First-principles data

crystal & space group & system & theory & remark & result \\
\hline
LiBa7Ca8(O2)16 & #1 & - & PBE0 & the magnetic order is undecided & net magnetic moment 0.02 μB/atom \\
CaCu9Cd2 & P4/mbm & - & DFT-r2SCAN & - & reflectance (450 nm) 62 %; reflectance (550 nm) 65 %; reflectance (633 nm) 77 %; reflectance (650 nm) 79 % \\
Ba3CaLa2Cu6O13 & Cm & - & r²SCAN+U & - & nearest neighbours (Cu–O) 1.82 Å; nearest neighbours (Ca–O) 2.32 Å; nearest neighbours (La–O) 2.46 Å; nearest neighbours (Ba–O) 2.76 Å \\
W2Cr(001) slab & #63 & 8.7 Å thick layer & DFT (LDA) & doubtful: it includes the strain energy of another functional's geometry & surface energy 3.57 J/m2 \\
Na2MgUS4 & #10 & - & DFT-r2SCAN & - & magnetisation 0.13 T \\
Na2PdSe2 & #36 & - & DFT-r2SCAN & - & electron mass (along a) 0.25 m_e; electron mass (along c) 1.2 m_e; electron mass (along b) 5.3 m_e \\
Pr3Al4AmO12 & #5 & - & DFT-r2SCAN & 4f levels left out & energy above hull 5 meV/atom; density 7.49 g/cm³; net moment without 4f moments 6 μB per formula unit \\
neodymium chromite & #62 & T/K = 300 & r²SCAN+U & - & lattice thermal conductivity within one 100 nm grain (a) 4.3 W/(m K); lattice thermal conductivity within one 100 nm grain (b) 4.7 W/(m K); lattice thermal conductivity within one 100 nm grain (c) 4.6 W/(m K) \\
ordered Cs1.5K0.5CuCl3 & #164 & - & r²SCAN+rVV10 & - & volume 38.3 Å³/atom \\
NaK3ZrSe4 & #215 & - & PET-OMat-S+D3(BJ) (machine-learned potential) & - & lowest optical phonon at the zone centre (negative if imaginary) 36.46 cm⁻¹ \\
NiPt4(121) slab & #87 & NiPt4-terminated, with NiPt4 beneath & DFT-r2SCAN & - & moment within spheres of topmost atoms (Pt) 0.27 μB; moment within spheres of topmost atoms (Ni) 1.21 μB \\
CaSn(BO3)2 & #148 & - & DFT-r2SCAN & - & shear modulus 65 GPa; Young's modulus 165 GPa \\